Computed values

Al$_{3}$GaP$_{2}$As$_{2}$ (space group Fmm2, no. 42) / PET-OMAD-S (machine-learned potential) / conventional cell volume 690.3 Å³ / number of formula units Z 4
GaSO₃Cl₂F (space group Cm) / r2SCAN+rVV10 / conventional cell volume (Z = 2) 317.1 Å³
Sc$_{2}$Os$_{5}$B$_{4}$ (space group Pbam, no. 55) / r2SCAN meta-GGA / conventional cell volume 259.2 Å³ / number of formula units Z 2 / volume per atom 11.78 Å³
ordered W$_{0.125}$Mo$_{0.875}$N (space group P3m1, no. 156) / PET-OMat-S (machine-learned potential) / conventional cell volume 162.0 Å³ / number of atoms in the cell 16
NaInSnF$_{6}$ (space group P312, no. 149) / r2SCAN meta-GGA / conventional cell volume 162.4 Å³ / number of atoms in the cell 9
ordered In$_{0.5}$Ga$_{0.5}$HfNCl (space group P$\bar{3}$, no. 147) / r2SCAN meta-GGA / conventional cell volume (48 atoms) 942.7 Å³
Nb$_{2}$MoWS$_{10}$ (space group P$\bar{4}$m2, no. 115) / r2SCAN meta-GGA / conventional cell volume 361.2 Å³ / number of formula units Z 1 / volume per atom 25.80 Å³
AgAlTi$_{2}$O$_{6}$ (space group P$\bar{3}$m1, no. 164) / r2SCAN meta-GGA / conventional cell volume (10 atoms) 105.6 Å³ / volume per atom 10.56 Å³
Cs$_{4}$BeAs$_{2}$ (space group R$\bar{3}$m, no. 166) / DFT-LDA / conventional cell volume (hexagonal axes, Z = 3) 819.4 Å³
Fe$_{5}$Rh$_{3}$O$_{12}$ (space group P1, no. 1) / r2SCAN meta-GGA / conventional cell volume (Z = 1) 205.8 Å³ / volume per atom 10.29 Å³
Ag$_{2}$NbOsO$_{6}$ (space group R$\bar{3}$, no. 148) / DFT (PBEsol) / conventional cell volume (hexagonal axes, 30 atoms) 347.0 Å³
W$_{3}$Pb (space group Pm$\bar{3}$n, no. 223) / DFT (PBEsol) / conventional cell volume (8 atoms) 136.2 Å³ / volume per atom 17.02 Å³
Mg$_{2}$Pd$_{6}$Si (space group Fm$\bar{3}$m, no. 225) / r2SCAN meta-GGA / conventional cell volume (Z = 4) 577.8 Å³
Mg$_{7}$CuO$_{8}$ (space group P4/mmm, no. 123) / DFT (PBEsol) / conventional cell volume 149.2 Å³ / number of atoms in the cell 16
ZnCrF$_{5}$ (space group C2/c, no. 15) / r2SCAN+U / conventional cell volume (Z = 4) 339.6 Å³
CaIn$_{2}$SiO$_{6}$ (space group Cc, no. 9) / DFT (PBEsol) / conventional cell volume (40 atoms) 519.9 Å³